| compound | space group | functional | result |
|---|---|---|---|
| NiPd₅Cd₂ | I4/mmm, no. 139 | SevenNet-l3i5 (machine-learned potential) | unit cell volume 256.1 Å³; number of formula units Z 2 |
| Pb2HfTiO6 | P4/mmm | PBEsol | unit cell volume 130.0 Å³; number of formula units Z 1 |
| NaRbBi2S4 | C2 | PET-OMAD-S (machine-learned potential) | unit cell volume 447.2 Å³; number of formula units Z 2 |
| SnSi₅C₆ | P3m1, no. 156 | MACE-MPA-0 (machine-learned potential) | unit cell volume (12 atoms) 137.4 Å³; volume per atom 11.45 Å³ |
| Lu₂O₂(SO₄) | C2/c, no. 15 | r2SCAN | unit cell volume (Z = 4) 403.6 Å³ |
| CsRbCuSb | Ama2, no. 40 | r2SCAN+rVV10 | unit cell volume 597.1 Å³; number of formula units Z 4 |
| La₂YO₃ | P3̄m1, no. 164 | MACE-MPA-0 (machine-learned potential) | unit cell volume (6 atoms) 95.14 Å³ |
| Cu₂HgI₄ | P4̄2m, no. 111 | r2SCAN+rVV10 | unit cell volume (Z = 1) 227.0 Å³; volume per atom 32.43 Å³ |
| VCu2 | P6/mmm | PBEsol | unit cell volume 35.36 Å³; number of atoms in the cell 3 |
| RbWAsO₆ | P312, no. 149 | r2SCAN | unit cell volume (9 atoms) 140.3 Å³ |
| CuZnTeI | P3m1 | HSE06 | unit cell volume (8 atoms) 230.9 Å³; volume per atom 28.86 Å³ |
| Cs2CdSe2 | Ibam | LC-ωPBE+SOC | unit cell volume 762.1 Å³; number of atoms in the cell 20; volume per atom 38.10 Å³ |
| TiO2-II | Pbcn | PBEsol | unit cell volume 122.0 Å³; number of atoms in the cell 12; volume per atom 10.17 Å³ |
| MgGe₂ | R3̄m, no. 166 | r2SCAN | unit cell volume (hexagonal axes, Z = 3) 186.6 Å³ |
| YRhAu₂ | I4/mmm, no. 139 | MACE-MPA-0 (machine-learned potential) | unit cell volume (Z = 2) 150.0 Å³ |
| ε-FeSi | P2₁3, no. 198 | PBEsol | unit cell volume (Z = 4) 85.52 Å³ |
| chalcopyrite BeSiAs2 | I-42d | r2SCAN | unit cell volume (Z = 4) 303.4 Å³ |
| Cs₂AgLaCl₆ | Fm3̄m, no. 225 | PBE | unit cell volume (40 atoms) 1368 Å³ |
| CaCo2Sn7 | I4/mmm | PBEsol | unit cell volume 430.8 Å³; number of atoms in the cell 20 |
| ZrRu₂S₄ | Fd3̄m, no. 227 | PBE | unit cell volume (56 atoms) 1061 Å³ |
| CsPt₄Cd₄ | P4/mmm, no. 123 | r2SCAN | unit cell volume (Z = 1) 192.5 Å³ |
| CsY₂TlS₄ | P6̄m2, no. 187 | SG4 | unit cell volume (Z = 1) 210.8 Å³; volume per atom 26.35 Å³ |
| HYO2 | Pmn21 | r2SCAN | unit cell volume 92.59 Å³; number of formula units Z 2; volume per atom 11.57 Å³ |
| rhombohedral PbZrO₃ | R3c, no. 161 | r2SCAN | unit cell volume (hexagonal axes, 30 atoms) 435.9 Å³; volume per atom 14.53 Å³ |